Simulation summary

## Ta5Ni8(10-11) slab (No. 166), slab thickness = 4.1 Å
r2SCAN+rVV10 results
surface energy: 2.91 J/m2

## CaNi5Si2 (Immm), (001) surface, no spin
DFT (r2SCAN) results
surface energy: 1.75 J/m2

## TiNb3Be2B6(10-11) slab (No. 191)
DFT (r2SCAN) results
surface energy: 3.52 J/m2

## TlCu2Te3 (Cc), (110) surface
r2SCAN+rVV10 results
surface energy: 0.53 J/m2

## ThSiO4 (P21/c), (010) surface
DFT (r2SCAN) results
surface energy: 0.91 J/m2

## SnGe3O8(010) slab (No. 65)
DFT (r2SCAN) results
surface energy: 1.18 J/m2

## Pd2AuBi(111) slab (No. 225), outermost layer half a layer of Bi, subsurface Pd
DFT (r2SCAN) results
surface energy: 0.94 J/m2

## Sm4Re3Al5(010) slab (No. 20)
DFT (PBEsol) results
surface energy: 1.47 J/m2